DFT-r2SCAN gives hafnium monosulfide (P6_3/mmc, #194) a calculated band gap with spin-orbit coupling of 0.00 eV.
DFT-r2SCAN predicts that SnRhTi2 (P4/mmm, #123) has a calculated band gap with spin-orbit coupling of 0.00 eV.